{"formula": "W2Mo3S5Se5", "sg": "Cm", "case": "sheet, 1 layer", "xc": "rVV10", "remark": "doubtful", "surface ionization energy [eV]": 5.71}
{"formula": "MgZnSi2O6", "sg": "C2/c", "case": "(001) surface, 9.9 Å film", "xc": "r2SCAN", "surface ionization energy [eV]": 6.75}
{"formula": "Mg5ZnO6", "sg": "P-4m2", "case": "(110) surface, 7.9 Å film", "xc": "r2SCAN", "surface ionization energy [eV]": 5.17}
{"formula": "FeSSb", "sg": "P2_1/c", "case": "(0 1 0) face, SbS-terminated, with Fe beneath, from the bulk band edges", "xc": "r2SCAN", "surface ionization energy [eV]": 5.09}
{"formula": "ilmenite-type ZnTiO3", "sg": "R-3", "case": "(10-17) surface, ending in O over Zn, O and Ti2O2, from the bulk band edges", "xc": "HSE06", "surface ionization energy [eV]": 8.13}
{"formula": "Cd3S2Te", "sg": "Fdd2", "case": "(1 3 2) face, Cd3S2Te-terminated, with Cd3S2Te beneath, from the bulk band edges", "xc": "HSE06", "surface ionization energy [eV]": 6.11}
{"formula": "BrNaO2S", "sg": "P2_1/m", "case": "(0 1 0) face, film thickness 11.0 Å", "xc": "HSE06", "surface ionization energy [eV]": 6.88}
{"formula": "Ga3NP2", "sg": "I-4m2", "case": "(1 0 0) face, film thickness 7.3 Å", "xc": "PBEsol+D3", "surface ionization energy [eV]": 4.90}
{"formula": "Mg2P2Sr", "sg": "P-3m1", "case": "(01-11) face", "xc": "r2SCAN", "surface ionization energy [eV]": 3.93}
{"formula": "GeO5Sc2", "sg": "C2/c", "case": "(0 0 1) face, terminated by half a plane of Sc, with O, O, 2 O, Sc, GeO, GeO, Sc, 2 O, O, O and 2 Sc beneath, from the bulk band edges", "xc": "HSE06", "surface ionization energy [eV]": 6.76}
{"formula": "BaCaCoN2", "sg": "C2/m", "case": "(0 1 0) face, BaCaCoN2-terminated, with BaCaCoN2 beneath, from the bulk band edges", "xc": "HSE06", "surface ionization energy [eV]": 3.64}
{"formula": "LaSi3O2", "sg": "P-3m1", "case": "(0001) surface", "xc": "r2SCAN", "surface ionization energy [eV]": 4.17}
{"formula": "BOS", "sg": "P1", "case": "(01-1) surface, ending in O over O and 2 B, from the bulk band edges", "xc": "r2SCAN+rVV10", "surface ionization energy [eV]": 5.90}
{"formula": "AgBHg2S4", "sg": "Pmn2_1", "case": "(1 1 0) face", "xc": "r2SCAN", "surface ionization energy [eV]": 5.97}
{"formula": "SnGeSb4Te8", "sg": "C2/m", "case": "sheet, 2 layers", "xc": "LDA", "surface ionization energy [eV]": 4.70}
{"formula": "BaTe2", "sg": "Pnma", "case": "(0 0 1) face, Te-terminated, with Te beneath, from the bulk band edges", "xc": "HSE06", "surface ionization energy [eV]": 5.49}